{"formula": "wurtzite AlN", "case": "B_Al–Y_Al center", "xc": "r²SCAN", "lowest energy found relative to the nearest-neighbour configuration for defects 4.37 Å apart in charge state 0 [eV]": 0.46}